Computed values

vdW-DF-C09 run on TlCdSb, (010) thin film, about 10 Å thick, with In for the outermost Tl finished: ionization potential = 4.1 eV
HSE06 run on rhombohedral B4C in R-3m, (10-11) surface, ending in half a plane of B over B and 2 B, from the bulk band edges finished: surface ionization potential = 6.5 eV
r2SCAN+rVV10 run on Bi5Ga3Cl12 in R-3c, (10-14) surface, ending in Cl over Ga, Cl, Cl, BiCl, Cl, Cl and Bi, from the bulk band edges finished: surface ionization potential = 7.2 eV
HSE06 run on MgCdZnSe3(11-20) surface in P3m1, 10.4 Å film finished: surface ionization potential = 6.4 eV